Calculated properties

hexagonal ZnWN₂ (space group P6₃/mmc); DFT (r2SCAN); incompressibility 285 GPa
orthorhombic NaGaTeS (space group I2₁2₁2₁); r2SCAN+rVV10; mh* along c 0.36 mₑ; hole effective mass along [100] 0.85 mₑ; b-axis hole effective mass 1.1 mₑ
tetragonal HfCo₄Ge₆ (space group I4̄2m), (001) slab, 8.5 Å slab; DFT-PBEsol; work function φ 4.96 eV
orthorhombic MnInCd (space group Pmmm); DFT (r2SCAN); magnetic moment per atom 0.00 μB per atom
orthorhombic Ni₂Au₂In (space group Imma); DFT (r2SCAN); V/N 15.7 Å³ per atom
metascolecite (CaAl₂Si₃O₁₀·2H₂O); hybrid DFT (HSE06); computed minimum vertical gap between the valence and conduction bands 6.78 eV; computed band gap with SOC 6.78 eV
PuPO4 (space group P21/c); DFT (r2SCAN); per-axis rms displacement of Pu atoms from equilibrium at 0 K 0.028 angstrom; per-axis rms displacement of P atoms from equilibrium at 0 K 0.039 angstrom; per-axis rms displacement of O atoms from equilibrium at 0 K 0.058 angstrom
orthorhombic LaYNi₂Au (space group Amm2), 1/1 SL; TM (remark: doubtful: it includes the strain energy of another functional's geometry); formation energy per atom -0.45 eV atom⁻¹
monoclinic Rb₃BP₂ (space group C2/c); r2SCAN+rVV10; energy above the convex hull 0.0 meV atom⁻¹; atomization energy per atom 3.19 eV atom⁻¹; D_calc 2.87 g cm⁻³
tetragonal MnNi₁₄Sn (space group P4/mmm); r2SCAN+rVV10; magnetic moment per atom 0.76 μB per atom
Na6InF12 (space group R-3); hybrid DFT (HSE06); computed energy band gap 3.11 eV
ZrTaPd14 (space group P4/mmm); DFT (r2SCAN); imaginary part of the interband dielectric function at 0.5 eV 66; imaginary part of the interband dielectric function at 0.75 eV 43; imaginary part of the interband dielectric function at 1 eV 30; imaginary part of the interband dielectric function at 1.25 eV 23; imaginary part of the interband dielectric function at 1.5 eV 23; imaginary part of the interband dielectric function at 2 eV 35
Cs2NaC6N9 (space group P63/m); r2SCAN shifted to the HSE06 gap; static refractive index n(0) 1.69; ε_inf 2.86; 589 nm refractive index 1.72; Δn (long-wavelength limit) 0.476; 589 nm birefringence 0.516; Abbe number 36
triclinic Mo₄(P₄O₁₃)(PO₄)(P₂O₇) (space group P1̄); r2SCAN+U; V/N 13.5 Å³ per atom
tetragonal Sr₄GeSe₅ (space group I4); r2SCAN+rVV10 and r2SCAN; band center of the strongest IR absorption 18 1/cm; band strength A of the most intense IR absorption 731 km/mol; total integrated IR intensity 2410 km/mol; highest infrared-active longitudinal optical mode frequency 220 1/cm
monoclinic ZrO2 (space group P21/c), Si on Zr's site next to Y on Zr's site; DFT (r2SCAN); metastable transition level ε(-1/-2) measured from the VBM 4.24 eV
RbTmSiSe4 (space group P21/m); r2SCAN+rVV10 (remark: 4f levels left out); computed minimum vertical gap between the valence and conduction bands 2.45 eV
orthorhombic Ti₆Ru₅Ir (space group Immm), (001) slab, 19.4 Å slab; HISS; DOS near EF (about ±0.2 eV) 0.351 states/eV per atom
monoclinic ordered Na₁.₅Li₀.₅NpTe₃ (space group C2/m); r2SCAN+rVV10; energy above the convex hull 46 meV atom⁻¹; atomization energy per atom 3.64 eV atom⁻¹; D_calc 5.88 g cm⁻³; ΔEf with SOC -1.134 eV atom⁻¹
Fr2HgSe (space group Fm-3m); r2SCAN+rVV10; V/N 40.4 Å³ per atom
orthorhombic Sc₄Mg₂Zr (space group Cmmm); DFT (r2SCAN); CIELAB lightness L* 81; a* 3; CIE 1976 b* coordinate 3; chroma (C*ab) 4
monoclinic La₄CoSn (space group C2/m), (111̄) slab; DFT (r2SCAN); γ_surf 0.75 J/m^2
YTi4N6 (space group Cmcm); DFT (r2SCAN); electronic density of states at the Fermi level N(EF) 0.16 per eV per atom
orthorhombic FeCdGa₅ (space group Ama2), at the lattice parameters of FeAl₅Cd; DFT (r2SCAN); nearest-neighbor distance averaged over all atoms 2.504 angstrom; avg. NN distance at the Ga site (11 neighbors) 2.795 angstrom
CrSeS (space group R3m); r2SCAN+rVV10; Cr 3d PDOS at EF (states/eV/Cr atom) 0.61; Se 4p PDOS at EF (states/eV/Se atom) 0.54; S 3p PDOS at EF (states/eV/S atom) 0.37
SrAgF4 (space group I4/mcm); DFT-PBEsol; incompressibility 65 GPa
monoclinic Sr₂Ge₂Se₅ (space group P2₁/c), point defect I(Se), 4e position (0.32, 0.51, 0.29), grown under conditions most conducive to this defect; r2SCAN+rVV10 with HSE06 band edges (remark: further charges may be stable); formation energy (EF = Eg/2) 0.64 eV
tetragonal In₂BiSe (space group I4₁/amd); r2SCAN+rVV10; In 5s PDOS at EF (states/eV/In atom) 0.17; In 5p PDOS at EF (states/eV/In atom) 0.14; Bi 6s PDOS at EF (states/eV/Bi atom) 0.024; Bi 6p PDOS at EF (states/eV/Bi atom) 0.29; Se 4p PDOS at EF (states/eV/Se atom) 0.15
SnF4 (space group I4/mmm), electrons; HSE06+SOC; thermoelectric power at 300 K and a carrier density of 1e+18 cm⁻³ -420 uV/K; thermoelectric power at 300 K and a carrier density of 1e+19 cm⁻³ -228 uV/K; thermoelectric power at 300 K and a carrier density of 1e+20 cm⁻³ -76 uV/K
rhombohedral ordered Ge₀.₇Si₀.₃ (space group R3m), +2.4% equibiaxial strain in (112̄0); GFN1-xTB (tight binding); strain-induced change in total energy 11.46 meV atom⁻¹; mean in-plane normal stress in the tension-positive convention 3.111 GPa
orthorhombic ordered Rb₀.₅Li₀.₅LaO₂ (space group Cmcm); DFT (r2SCAN); energy above the convex hull 4 meV atom⁻¹; atomization energy per atom 5.63 eV atom⁻¹; D_calc 5.22 g cm⁻³
Cs2RbEuCl6 (space group R-3m); r2SCAN+rVV10; μ_0M_s 0.18 T